Compound; Space group; System; Theory; Result
Pb2TiGeO6; #107; temperature: 300, bands: hse06, carriers: holes, doping: 19; AMSET (r2SCAN's bands fitted to HSE06's, with spin-orbit coupling); "hole mobility at room temperature (AMSET) 35 cm²/Vs; hole drift mobility along the second-best axis at room temperature from AMSET 44 cm²/Vs; relative contribution of polar optical phonons to hole scattering in the pure crystal at room temperature 77 %; intrinsic hole–polar-phonon scattering rate at room temperature 63.8 per ps; hole mobility at p = 10¹⁹ cm⁻³ and 300 K (AMSET) 59 cm²/Vs; hole conductivity σp from AMSET (10¹⁹ holes/cm³, 300 K) 94 S/cm"
pyrite-type MgTe2; #205; -; AMSET in r2SCAN with spin-orbit coupling; "hole mobility at room temperature (AMSET) 53 cm²/Vs; maximum p-type power factor at room temperature from AMSET 76.6 μW/(cm K²); AMSET thermopower at room temperature for 10¹⁹ cm⁻³ hole doping 424 μV/K"